DFT results

- MoAs2 (space group C2/m): r²SCAN formation energy -0.3 eV per atom
- orthorhombic NiCrTiS4 (space group No. 74): r²SCAN formation energy -1.1 eV per atom
- hexagonal ZrPtGe (space group No. 187): GGA-PBEsol formation energy -1.0 eV per atom
- hexagonal Y3PdNiCuGa3 (space group No. 174): AM05 (remark: doubtful: it includes the strain energy of another functional's geometry) formation energy -0.7 eV per atom